First-principles data

CsFeRuAs₂ (space group No. 119) | r2SCAN | energy above hull: 42 meV/atom | cohesive energy: 3.88 eV/atom | states at Fermi level: 0.38 per eV per atom | unenhanced Sommerfeld coefficient: 4.45 mJ/(mol K²) | density: 6.25 g/cm³